Simulation summary

formula & space group & theory & splitting of the top two valence bands [eV] \\
\hline
trigonal Cs3Sn2GeBr9 & P-3m1, no. 164 & r2SCAN+rVV10 & 2.74 \\
triclinic Rb2IF5 & P-1, no. 2 & r2SCAN & 0.25 \\